Task: estimate the r²SCAN+rVV10 result for hexagonal In5HgPt6 (P-62m).
Answer: total magnetic moment 0.00 μB per formula unit

Q: What does hybrid DFT (HSE06) give for spiroffite-type Co2Te3O8?
A: The net moment per formula unit is 0.00 μB.

Task: estimate the hybrid DFT (HSE06) result for monoclinic HgMn3Te4 (Pm) (remark: not the ground state).
Answer: net magnetic moment 15.00 μB/formula unit

Q: What does DFT-PBE give for cubic cesium hexachlororhenate (Fm-3m) (remark: other calculations of this phase find no net moment)?
A: The total spin moment is 3.00 μB per formula unit.

Task: estimate the DFT-PBEsol result for Pt10NiPd (P2/m) (remark: another spin order may be lower).
Answer: total magnetic moment per formula unit 0.56 μB

Task: estimate the WC result for tetragonal PrSF (P4/nmm) (remark: other calculations of this phase find no net moment).
Answer: total magnetic moment per formula unit 2.00 μB

Q: What does DFT (r2SCAN) give for tetragonal strontium yttrium tantalate (I4/m)?
A: The total magnetic moment is 0.00 μB per formula unit.

Q: What does vdW-DF-cx give for FeCo3 (Pm-3m)?
A: The total spin moment is 7.24 μB/formula unit.

Task: estimate the rev-vdW-DF2 result for LiClO4 (I41/amd).
Answer: magnetic moment per formula unit 0.00 μB

Q: What does vdW-DF-cx give for rhombohedral SnAu2Cu2 (R-3m)?
A: The total moment μ_tot is 0.00 μB per formula unit.

Q: What does DFT (r2SCAN) give for orthorhombic IrFeHf (Imma)?
A: The magnetic moment is 2.62 μB per formula unit.

Task: estimate the r²SCAN+D4 result for rhombohedral Ta3Si2N6 (R-3m).
Answer: magnetic moment 0.00 μB per formula unit

Task: estimate the DFT-PBE result for tetragonal Co2ThSi2 (I4/mmm).
Answer: total magnetic moment per formula unit 1.08 μB

Q: What does MS2 give for monoclinic chromium trichloride (C2/m)?
A: The net magnetic moment is 3.0 μB per formula unit.

Task: estimate the rev-vdW-DF2 result for rutile PtO2 (P42/mnm).
Answer: net moment per formula unit 0.00 μB

Task: estimate the DFT (r2SCAN) result for monoclinic IrKF5 (C2/c) (remark: the magnetic order is undecided).
Answer: total magnetic moment 0.00 μB/formula unit

Task: estimate the DFT (r2SCAN) result for rhombohedral NdLaH6 (R-3m) (remark: another spin order may be lower).
Answer: total moment μ_tot 3.06 μB per formula unit

Q: What does r²SCAN+U give for tetragonal titanium(III) fluoride (I4_1/a)?
A: The total moment μ_tot is 1.0 μB per formula unit.

Q: What does DFT (r2SCAN) give for triclinic Ga4La3Ba5O16 (P1)?
A: The net magnetic moment is 0.98 μB/formula unit.

Task: estimate the DFT (LDA) result for rhombohedral Rh3Np (R-3m) (remark: another spin order may be lower).
Answer: magnetic moment 1.43 μB/formula unit

Q: What does HISS give for hexagonal Zn2Pu (P6/mmm) (remark: another spin order may be lower)?
A: The total magnetic moment per formula unit is 5.55 μB.

Task: estimate the DFT (r2SCAN) result for hexagonal AlHoB4 (P6/mmm) (remark: 4f moments left out).
Answer: net magnetic moment 0.00 μB per formula unit

Q: What does DFT (r2SCAN) give for tetragonal InNi6Te2 (I4mm) (remark: the magnetic order is undecided)?
A: The total spin moment is 0.00 μB/formula unit.

Q: What does DFT-PBEsol give for orthorhombic Co5MoWNb (Amm2) (remark: another spin order may be lower)?
A: The magnetic moment is 0.83 μB per formula unit.

Task: estimate the RPBE result for cubic SnFe3 (Fm-3m).
Answer: total magnetic moment 6.21 μB/formula unit

Q: What does DFT (r2SCAN) give for orthorhombic Ti4YN6 (Cmcm)?
A: The total spin moment is 0.00 μB per formula unit.

Task: estimate the r²SCAN-L result for Co3Ni2 (R-3m).
Answer: magnetic moment per formula unit 6.25 μB

Q: What does DFT (r2SCAN) give for orthorhombic TlAg2Sr (Imma)?
A: The net moment is 0.00 μB/formula unit.

Task: estimate the r²SCAN+rVV10 result for tetragonal Bi2PbCa (P4/mmm).
Answer: total magnetic moment 0.00 μB/formula unit

Task: estimate the DFT (r2SCAN) result for monoclinic NpScMg2N4 (P2/m).
Answer: total spin moment 2.0 μB/formula unit

Task: estimate the DFT (LDA) result for monoclinic In2Co3O8 (C2/m).
Answer: total spin moment 0.96 μB per formula unit

Task: estimate the HSEsol result for CsLiHgCl4 (I222).
Answer: magnetic moment 0.00 μB per formula unit